{"compound": "a-Zn₀.₆₇In₀.₂Ga₀.₁₃O₁.₁₆", "method": "r2SCAN+rVV10", "remark": "a learned potential made the glass; this method failed its lab check; its conductivities tend to be low", "kAF (T = 600 K) [W/m·K]": 0.853}
{"compound": "cubic Sn₂Ba₆NS", "space_group": "Fm-3m", "method": "r2SCAN+rVV10", "net spin moment [μ_B/atom]": 0.02}
{"compound": "monoclinic CdSbCl", "space_group": "P2₁/m", "method": "rVV10", "directional harmonic mean hole mass ⟨1/mh*⟩⁻¹ [m0]": 0.483, "polycrystalline shear modulus in the Voigt-Reuss-Hill approximation [GPa]": 8.43, "VRH-averaged elastic modulus E [GPa]": 22.14, "νH": 0.313}
{"compound": "monoclinic TiPbO₃", "space_group": "P2₁/m", "method": "r2SCAN", "stiffness coefficient c44 [GPa]": 45.5, "stiffness coefficient c55 [GPa]": 15.3, "stiffness coefficient c66 [GPa]": 67.3, "stiffness coefficient c15 [GPa]": 7.1, "stiffness coefficient c25 [GPa]": 16.0, "stiffness coefficient c35 [GPa]": 11.1}